First-principles data

r²SCAN+rVV10 predicts that NiAs-type scandium monotelluride (ScTe) has a constant-volume heat capacity at 50 K of 17.0 J/(mol K), a constant-volume heat capacity at 100 K of 34.6 J/(mol K), a constant-volume heat capacity at 200 K of 45.0 J/(mol K), a constant-volume heat capacity at 298 K of 47.6 J/(mol K), a constant-volume heat capacity at 600 K of 49.4 J/(mol K) and a constant-volume heat capacity at 1000 K of 49.6 J/(mol K).